Calculated properties

* SrCu2As2 (space group I4/mmm): r²SCAN volume of the unit cell 189.8 Å³, number of formula units Z 2